Computed values

r2SCAN gives the (103) surface of WFeB [Pnma] a work function of 4.54 eV. LDA predicts that a thin film exposing the (110) face of Ir2CoGe4 (~10 Å thick, indexed on the ordered crystal's axes, outermost Ge replaced by Si) has a work function of 5.03 eV.